Calculated properties

Formula; Space group; Method; Cell volume (hexagonal axes) [Å³]; Number of formula units Z
Ba2RhPd; R-3m; r²SCAN; 1372; 9